* rock-salt GaN in Fm-3m: PBEsol unit cell volume (Z = 4) 75.21 Å³, volume per atom 9.401 Å³
* NbSi in Cmcm: PET-MAD-S 1.6 (machine-learned potential) cell volume V 121.8 Å³, number of atoms in the cell 8
* Pd3Ru in Pm-3m: PBE volume of the conventional unit cell 59.52 Å³, number of formula units Z 1
* AuCFeMn in P2/m, No. 10: PBEsol unit cell volume (Z = 2) 90.99 Å³, volume per atom 11.37 Å³